First-principles data

Calculations on lanthanum magnesium antimonide (LaMg8Sb6) (#148) with r²SCAN+rVV10 yield an EFG Vzz (La) of 3.19 ×10²¹ V/m², an EFG asymmetry parameter η at the La site of 0.00, a magnitude of the La quadrupole coupling constant of 15.9 MHz, a highest La NQR frequency of 3.40 MHz, an EFG Vzz (Sb) of -7.84 ×10²¹ V/m² and an EFG asymmetry parameter η at the Sb site of 0.17.
With r²SCAN, we obtain for H migration by the interstitial mechanism in HfZrO4 (Pc) (ordered ferroelectric, charge -1) a migration barrier along [0 0 1] of 0.74 eV, an upper limit on E_mig for (0 1 0) in-plane diffusion of 1.85 eV and an upper limit on E_mig for 3D diffusion of 1.98 eV.